Calculated properties

According to r2SCAN meta-GGA, GePdTi (space group #62) (ε_[001] = +1%, uniaxial) has a maximum first-shell bond length around titanium of 3.411 Å and an average transverse strain of -0.320 %.